| compound | symmetry | functional | cell volume V (hexagonal axes) [Å³] | number of atoms in the cell |
|---|---|---|---|---|
| rhombohedral ordered Ga0.8Al0.2As | R3m | GFN1-xTB (tight binding) | 706.9 | 30 |